Simulation summary

| crystal | symmetry | case | functional | remark | result | observed |
|---|---|---|---|---|---|---|
| Cu₂CdSnSTe₃ | Cm, #8 | - | DFT (r2SCAN) | - | lowest zone-centre optic mode frequency (negative when imaginary) 47.55 cm⁻¹ | - |
| BiCdO₂I | P2₁/m, #11 | - | r2SCAN+rVV10 | - | E above hull 20 meV atom⁻¹; crystal binding energy relative to isolated atoms 3.40 eV atom⁻¹; density ρ 7.30 g cm⁻³; ΔHf (incl. SOC) -1.103 eV atom⁻¹ | - |
| Ca₂Pd₃ZnAs₄ | P4̄m2, #115 | - | hybrid DFT (HSE06) | - | theoretical bandgap 0.00 eV | - |
| Gd₆RuSi₂S₁₄ | P3, #143 | - | DFT (r2SCAN) | - | EFG tensor eigenvalue Vzz for Ru -0.34 ×10²¹ V/m²; ηQ(Ru) 0.08; abs(CQ) for Ru 3.80 MHz; max. NQR freq. (Ru) 1.14 MHz | - |
| Y₁₀Mg₃Ni | P6₃/mmc, #194 | - | DFT (r2SCAN) | - | partial DOS of Y 4d states at EF per eV and Y atom 1.09; partial DOS of Ni 3d states at EF per eV and Ni atom 0.11 | - |
| VMo5 | Cmmm | - | DFT (r2SCAN) | - | cell length a 4.419 angstrom; b-axis lattice constant 9.374 angstrom; c lattice constant 4.409 angstrom; density ρ 9.651 g cm⁻³; average nearest-neighbour interatomic distance 2.698 angstrom | - |
| anti-Ruddlesden-Popper Ca₄Sb₂O | I4/mmm, #139 | - | r2SCAN+rVV10 | - | electron DOS mass mde 0.32 m_0; effective conduction band density of states (300 K) 4.6e+18 cm^-3; ΔE to next CB 0.52 eV; hole effective mass mh* 0.47 m_0; density of states effective mass of holes 0.88 m_0; valence band effective density of states Nv at room temperature 2.1e+19 cm^-3 | - |
| SrLaNi2As2 | P-3m1 | - | DFT (r2SCAN) | metallic, and in good metals electrons carry most of the heat | B/G ratio 2.00; longitudinal wave velocity 4.70 km/s; vt 2.57 km/s; average sound speed v_avg 2.87 km/s; Debye temperature 310 K; lower limit of lattice thermal conductivity 0.72 W/m·K | - |
| Sn₂Se₃ (tin sesquiselenide) | Pnma, #62 | - | r2SCAN+rVV10 | - | V/N 27.9 Å^3/atom | - |
| ScNiSi₂ | Immm, #71 | - | DFT (r2SCAN) | - | small-sphere absorption in water over the 400–700 nm range 12 μm²/μm³; small-sphere absorption in water over the 700–1350 nm range 5.5 μm²/μm³ | - |
| CsYSnBr6 | P312 | 119Sn Mössbauer spectrum | r2SCAN+rVV10 | - | Sn isomer shift δ (vs. CaSnO₃ or SnO₂) 4.24 mm/s; quadrupole splitting ΔEQ of Sn -0.01 mm/s; EFG tensor eigenvalue Vzz for Sn 0.13 ×10²¹ V/m²; ηQ(Sn) 0.00 | - |
| ordered Mo₀.₇₅W₀.₂₅ | Pm3̄n, #223 | - | DFT (PBEsol) | - | N(E) within ~0.4 eV of EF 0.629 states/eV per atom; highest phonon frequency at q = 0 for the cell used in the calculation 277.0 cm⁻¹ | - |
| CaPdZnSi₂ | I4̄m2, #119 | - | DFT (r2SCAN) | - | per-atom electron population of the occupied Pd(4d) states 9.4; palladium 4d band centre (filled states only, Fermi level at zero) -3.71 eV; per-atom electron population of the occupied Zn(3d) states 9.9; zinc 3d band centre (filled states only, Fermi level at zero) -7.71 eV; per-atom electron population of the occupied Si(3p) states 3.5; silicon 3p band centre (filled states only, Fermi level at zero) -3.23 eV | - |
| Cs₂Co₃S₄ | Ibam, #72 | - | DFT (r2SCAN) | - | second-order elastic constant C11 61.7 GPa; second-order elastic constant C12 24.6 GPa; second-order elastic constant C13 20.1 GPa; second-order elastic constant C22 59.2 GPa; second-order elastic constant C23 22.3 GPa; second-order elastic constant C33 51.3 GPa | - |
| Mg₃As₂ (magnesium arsenide) | R3̄c, #167 | - | r2SCAN shifted to the HSE06 gap | - | refractive index at 589 nm (E ⊥ c) 3.32; refractive index n in the crystallographic c direction at λ = 589 nm 3.37 | - |
| Sr₄P₂Se | Fd3̄m, #227 | - | r2SCAN+rVV10 | - | EFG tensor eigenvalue Vzz for Se 0.00 ×10²¹ V/m² | - |
| Fe3Ge2 | R-3m | double counting: fixed, kelvin: 600 | r2SCAN+DMFT at 600 K with a fixed double counting | - | magnetic-ion contribution to the states at the poorer edge of the DMFT gap (0 if there is no gap or a wide band sets it) 0.00 % | - |
| Ag2AuF8 | C2/m | - | DFT (r2SCAN) | - | formation energy -1.19 eV atom⁻¹ | - |
| macedonite (PTO) | - | - | DFT (PBEsol) | - | cell length a 3.858 angstrom; c lattice constant 4.273 angstrom | a = 3.896 Å (perovskite cell, c/a 1.063) |
| ordered Mg₀.₅Zn₀.₅SiP₂ | I4̄, #82 | - | DFT (r2SCAN) | - | EFG tensor eigenvalue Vzz for Mg 0.74 ×10²¹ V/m²; ηQ(Mg) 0.00; abs(CQ) for Mg 3.57 MHz; max. NQR freq. (Mg) 1.07 MHz; EFG tensor eigenvalue Vzz for Zn 2.49 ×10²¹ V/m²; ηQ(Zn) 0.00 | - |
| Zn₃BeTe₄ | I4̄2m, #121 | temperature: 900, bands: hse06, carriers: holes, doping: 19 | strained cells' stresses (r2SCAN+rVV10) | - | longitudinal elastic modulus (AMSET input) 93 GPa | - |
| MgSc₂Pd₄Sn | R3̄m, #166 | - | hybrid DFT (HSE06) | - | N(E) within ~0.4 eV of EF 0.326 states/eV per atom | - |
| Au4InBi | Cmcm | - | DFT (r2SCAN) | - | EFG tensor eigenvalue Vzz for In 5.19 ×10²¹ V/m²; ηQ(In) 0.30; abs(CQ) for In 96.8 MHz; max. NQR freq. (In) 16.0 MHz; EFG tensor eigenvalue Vzz for Bi 9.78 ×10²¹ V/m² | - |
| Zr₆TaAlC₈ | Fm3̄m, #225 | - | DFT (r2SCAN) | - | density ρ 7.07 g cm⁻³; formation energy with respect to competing phases 152 meV atom⁻¹; crystal binding energy relative to isolated atoms 7.40 eV atom⁻¹; electronic density of states at the Fermi level N(EF) 0.10 per eV per atom | - |